Calculated properties

beta-Zn$_3$BO$_7$P / DFT-HSE06 / calculated bandgap 5.18 eV
hexagonal CuFe$_3$Nb$_2$ (space group P6$_3$/mmc, #194) / DFT-r2SCAN / calculated bandgap 0.00 eV